Computed values

Q: What does PBEsol give for YInSe3 (space group No. 11)?
A: The cell volume V is 292.8 Å³ and the number of formula units Z is 2.

Q: What does PBEsol give for CsRbAgInCl6 (space group No. 216)?
A: The cell volume V (Z = 4) is 1104 Å³ and the volume per atom is 27.61 Å³.

Task: estimate the r2SCAN result for SiGe7 (space group Pmm2).
Answer: cell volume V 179.9 Å³, number of formula units Z 1 and volume per atom 22.49 Å³

Q: What does r2SCAN+rVV10 give for KMoO2(AsO4) (space group No. 2)?
A: The cell volume V (18 atoms) is 251.5 Å³.

Q: What does r2SCAN give for rhombohedral yttrium oxychloride?
A: The cell volume V (hexagonal axes, Z = 6) is 358.9 Å³ and the volume per atom is 19.94 Å³.

Task: estimate the r2SCAN result for TlScMo2O8 (space group P-3m1).
Answer: cell volume V 217.3 Å³ and number of formula units Z 1

Q: What does PET-OMAD-S (machine-learned potential) give for cubic boron arsenide (space group No. 216)?
A: The cell volume V (8 atoms) is 109.1 Å³.

Task: estimate the r2SCAN result for Sr6GaAl2 (space group No. 71).
Answer: cell volume V (36 atoms) 1382 Å³

Task: estimate the r2SCAN+D3(BJ)-ATM result for hexagonal zinc telluride (space group No. 186).
Answer: cell volume V (Z = 2) 112.8 Å³ and volume per atom 28.19 Å³

Q: What does PBEsol give for Ni6Au2Sn9Pb3 (space group No. 6)?
A: The cell volume V (Z = 1) is 404.2 Å³.

Task: estimate the PET-OMat-S (machine-learned potential) result for In2B2P3Sb (space group No. 38) (remark: doubtful: it relaxed to a cell whose proportions differ from the given one's by over 8%).
Answer: cell volume V 317.9 Å³ and number of formula units Z 2

Task: estimate the PBE result for Cd4Hg4TeS3Se4 (space group No. 160).
Answer: cell volume V (hexagonal axes) 1437 Å³ and number of formula units Z 3

Task: estimate the r2SCAN+rVV10 result for Li3RuO4 (space group No. 13).
Answer: cell volume V 140.0 Å³ and number of atoms in the cell 16

Q: What does r2SCAN give for Sr2Bi2O7 (space group C2/m)?
A: The cell volume V is 429.7 Å³, the number of atoms in the cell is 22 and the volume per atom is 19.53 Å³.

Q: What does r2SCAN+rVV10 give for Sc4S3 (space group Cmmm)?
A: The cell volume V (14 atoms) is 265.7 Å³.

Q: What does r2SCAN give for Na2CdSTe (space group No. 8)?
A: The cell volume V (10 atoms) is 263.7 Å³.